First-principles data

RbGa₃ (I4̄m2) | r²SCAN | heat of formation: -0.2 eV atom⁻¹
CaMg₂BN₃ (I4/mmm) | DFT-LDA | heat of formation: -1.3 eV atom⁻¹
Rb2K2AgAuP2 (C2), 1 + 1 superlattice | GGA-PBEsol | heat of formation: -0.4 eV atom⁻¹
La₂Rh₃InAs₄ (P4̄m2) | r²SCAN | heat of formation: -0.9 eV atom⁻¹
TaW2Ru2 (I4/mmm) | BEEF-vdW | heat of formation: 0.1 eV atom⁻¹
Rh2Ir (I4/mmm) | r²SCAN | heat of formation: 0.0 eV atom⁻¹
ScRhZn₂Cd₂ (Imm2) | HSE | heat of formation: -0.3 eV atom⁻¹
Sc₅WRu₆ (Cmmm) | r²SCAN | heat of formation: -0.6 eV atom⁻¹
Zr2TiTe6 (P-3m1) | rVV10 | heat of formation: -0.8 eV atom⁻¹
Ni12O13 (R-3) | HSE | heat of formation: -1.3 eV atom⁻¹
Zn4SSe2Te (R3m) | optB88-vdW (remark: doubtful: it includes the strain energy of another functional's geometry) | heat of formation: -0.7 eV atom⁻¹
In₄SeS₃ (Pmn2₁) | r2SCAN+rVV10 | heat of formation: -0.6 eV atom⁻¹
Au₂Sn₃In (P6̄m2) | r²SCAN | heat of formation: 0.0 eV atom⁻¹
Ba₂UCoS₆ (Fm3̄m) | GGA-PBEsol | heat of formation: -1.4 eV atom⁻¹
Sr₃GaAs₃ (Cmce) | r2SCAN+rVV10 | heat of formation: -1.2 eV atom⁻¹
In3TiSn2O6 (C2/m), C2/m order with 56% unlike pairs | BEEF-vdW (remark: doubtful: it includes the strain energy of another functional's geometry) | heat of formation: -1.4 eV atom⁻¹
Ni₂Co₃O₈ (C2/m) | r²SCAN | heat of formation: -1.2 eV atom⁻¹
defect chalcopyrite CdIn2Te4 (I-4) | HSE | heat of formation: -0.5 eV atom⁻¹
YPdAs (P63mc) | HSE (remark: doubtful: it includes the strain energy of another functional's geometry) | heat of formation: -1.4 eV atom⁻¹
NaZn₂InTe₄ (I4̄2m) | r2SCAN+rVV10 | heat of formation: -0.6 eV atom⁻¹
MgZr₄In₅ (P4/mmm) | r²SCAN | heat of formation: -0.4 eV atom⁻¹
LaAsTe (Pnma) | r²SCAN | heat of formation: -1.5 eV atom⁻¹
Ba₂Co(SeO₃)₂Cl₂ (Pnnm) | r2SCAN+U | heat of formation: -2.0 eV atom⁻¹
PtSnSi (R3̄m) | r²SCAN | heat of formation: -0.4 eV atom⁻¹
NbRu₅Si₄ (P4/mmm) | r2SCAN+SOC (remark: doubtful: it includes the strain energy of another functional's geometry) | heat of formation: -0.6 eV atom⁻¹
C5H11NO2 (P21/c) | r2SCAN+rVV10 | heat of formation: -0.4 eV atom⁻¹
C8H10N14O4 (P-1) | r2SCAN+rVV10 | heat of formation: 0.0 eV atom⁻¹